La6SbPSe4 (space group C2/m) by DFT (PBEsol) → cell volume V (24 atoms) 677.4 Å³, volume per atom 28.22 Å³
Sr2RuNiSi2 (space group #115) by hybrid DFT (HSE06) → cell volume V 143.1 Å³, number of formula units Z 1
Mg4Fe7Cr(SO4)8F8 (space group #2) by r2SCAN+U → cell volume V (60 atoms) 727.8 Å³, volume per atom 12.13 Å³
FeCoB2 (space group P1) by PET-OMat-S (machine-learned potential) → cell volume V 125.7 Å³, number of atoms in the cell 16